First-principles data

Mn3Sn [Pmmn] by DFT (r2SCAN) => volume of the unit cell 129.8 Å³, number of atoms in the cell 8
ZrNbCN [P4/mmm] by PET-OMat-S (machine-learned potential) => volume of the unit cell 47.31 Å³, number of atoms in the cell 4